DFT results

Crystal; Symmetry; Case; Functional; Remark; Photon energy at which absorption reaches 1 per μm [eV]
orthorhombic Ba1 Nd2 S4; Pnma; -; r2SCAN with independent particles and HSE06's gap, where absorption reaches 1 per μm; 0.63 eV above the gap; 3.10
orthorhombic O4 W1 Zn2; Imm2; gap: G0W0, wavelength: 248, thickness: 500; r2SCAN with independent particles and G0W0's gap, where absorption reaches 1 per μm; by direct transitions alone, 0.16 eV above the indirect gap; 2.02
monoclinic Cu1 Fe1 O3; C2/m; gap: HSE06, wavelength: 193, thickness: 500; r2SCAN+U with independent particles and HSE06's gap, where absorption reaches 1 per μm; by direct transitions alone, 0.09 eV above the indirect gap; 1.48
orthorhombic O1 V1; Pmmn; gap: HSE06, wavelength: 589, thickness: 500; r2SCAN+U with independent particles and HSE06's gap, where absorption reaches 1 per μm; by direct transitions alone, 0.63 eV above the indirect gap; 3.78